Simulation summary

Formula, Space group, Case, Functional, Result, measured
Ba3Al10TiO20, C2/m, at 300 K, r2SCAN, lattice thermal conductivity (a) 4.5 W/(m K); lattice thermal conductivity (b) 3.4 W/(m K); lattice thermal conductivity (c) 4.9 W/(m K), -
CaSO3, P21/c, at 300 K, r2SCAN, lattice thermal conductivity 3.4 W/(m K); isotopically pure lattice thermal conductivity 3.4 W/(m K); lattice thermal conductivity in 100 nm grains 2.8 W/(m K); lattice thermal diffusivity 1.5 mm²/s; isochoric heat capacity 2.27 MJ/(m³ K); heat capacity weighted anharmonic linewidth percent of frequency 2.1, -
AgCd2GaTe4, I-42m, at 300 K, r2SCAN+rVV10, lattice thermal conductivity (a) 2.0 W/(m K); lattice thermal conductivity (b) 2.0 W/(m K); lattice thermal conductivity (c) 2.1 W/(m K), -
CoIn2O4, Fd-3m, at 300 K, r2SCAN+U, lattice thermal conductivity 23 W/(m K); isotopically pure lattice thermal conductivity 23 W/(m K); lattice thermal conductivity in 100 nm grains 8.6 W/(m K); lattice thermal diffusivity 8.8 mm²/s; isochoric heat capacity 2.60 MJ/(m³ K); heat capacity weighted anharmonic linewidth percent of frequency 1.4, -
ZrPd2O6, P-31m, at 300 K, r2SCAN, lattice thermal conductivity 24 W/(m K); isotopically pure lattice thermal conductivity 24 W/(m K); lattice thermal conductivity in 100 nm grains 13 W/(m K); lattice thermal diffusivity 8.8 mm²/s; isochoric heat capacity 2.70 MJ/(m³ K); heat capacity weighted anharmonic linewidth percent of frequency 0.66, -
HfO2, Pbca, at 300 K, r2SCAN, lattice thermal conductivity 11 W/(m K); isotopically pure lattice thermal conductivity 11 W/(m K); lattice thermal conductivity in 100 nm grains 7.2 W/(m K); lattice thermal diffusivity 4.0 mm²/s; isochoric heat capacity 2.72 MJ/(m³ K); heat capacity weighted anharmonic linewidth percent of frequency 1.5, HfO2 (phase not stated): thermal conductivity 1.67 W/(m K) (311 K)
HoSeO3F, P2_1/c, at 300 K, r2SCAN, lattice thermal conductivity (a) 3.5 W/(m K); lattice thermal conductivity (b) 2.8 W/(m K); lattice thermal conductivity (c) 2.7 W/(m K), -
Ga2Sr2SiO7, P2_1, at 300 K, r2SCAN, lattice thermal conductivity 2.6 W/(m K); isotopically pure lattice thermal conductivity 2.6 W/(m K); lattice thermal conductivity in 100 nm grains 1.8 W/(m K); lattice thermal diffusivity 1.2 mm²/s; isochoric heat capacity 2.18 MJ/(m³ K); heat capacity weighted anharmonic linewidth percent of frequency 2.6, -
Zn2HgTe3, Cc, at 300 K, r2SCAN+rVV10, lattice thermal conductivity 1.7 W/(m K); isotopically pure lattice thermal conductivity 1.7 W/(m K); lattice thermal conductivity in 100 nm grains 0.98 W/(m K); lattice thermal diffusivity 1.3 mm²/s; isochoric heat capacity 1.34 MJ/(m³ K); heat capacity weighted anharmonic linewidth percent of frequency 2.4, -
IrPtNiO6, P-31c, at 300 K, r2SCAN+U, lattice thermal conductivity 14 W/(m K); isotopically pure lattice thermal conductivity 14 W/(m K); lattice thermal conductivity in 100 nm grains 8.9 W/(m K); lattice thermal diffusivity 4.9 mm²/s; isochoric heat capacity 2.84 MJ/(m³ K); heat capacity weighted anharmonic linewidth percent of frequency 0.84, -
BaZrGe2O7, C2, at 300 K, r2SCAN, lattice thermal conductivity (a) 4.1 W/(m K); lattice thermal conductivity (b) 2.7 W/(m K); lattice thermal conductivity (c) 4.6 W/(m K), -
CrGaMgS4, Imma, at 600 K, r2SCAN, lattice thermal conductivity (a) 3.2 W/(m K); lattice thermal conductivity (b) 3.7 W/(m K); lattice thermal conductivity (c) 3.3 W/(m K), -
Bi2MgCaBa, Cmc2_1, at 300 K, r2SCAN+rVV10, lattice thermal conductivity 1.9 W/(m K); isotopically pure lattice thermal conductivity 2.0 W/(m K); lattice thermal conductivity in 100 nm grains 1.4 W/(m K); lattice thermal diffusivity 1.7 mm²/s; isochoric heat capacity 1.16 MJ/(m³ K); heat capacity weighted anharmonic linewidth percent of frequency 1.5, -
Ag2BaO4, I4_1/a, at 300 K, r2SCAN, lattice thermal conductivity (a) 9.5 W/(m K); lattice thermal conductivity (b) 9.5 W/(m K); lattice thermal conductivity (c) 10 W/(m K), -
Al4SrS7, Pmn2_1, at 300 K, r2SCAN, lattice thermal conductivity (a) 0.69 W/(m K); lattice thermal conductivity (b) 1.2 W/(m K); lattice thermal conductivity (c) 1.2 W/(m K), -
Ni2Ra2RbF9, R3m, at 300 K, r2SCAN+U, lattice thermal conductivity (a) 1.4 W/(m K); lattice thermal conductivity (b) 1.4 W/(m K); lattice thermal conductivity (c) 1.1 W/(m K), -